{"compound": "monoclinic InP3O9", "space_group": "Cc", "method": "r²SCAN", "remark": "signs depend on the cell's orientation", "linear electrooptic coefficient r23 (electronic only) [pm/V]": 0.47, "linear electrooptic coefficient r42 (electronic only) [pm/V]": 0.48, "linear electrooptic coefficient r21 (electronic only) [pm/V]": 0.05, "linear electrooptic coefficient r33 (electronic only) [pm/V]": -0.47, "linear electrooptic coefficient r11 (electronic only) [pm/V]": 0.11, "linear electrooptic coefficient r51 (electronic only) [pm/V]": -0.10}